DFT results

HgSn2As2 (R-3m) / r2SCAN+rVV10 / energy barrier for interlayer sliding 5.97 meV Å⁻² / energy barrier for interlayer sliding at the more resistant gap if two exist 5.97 meV Å⁻²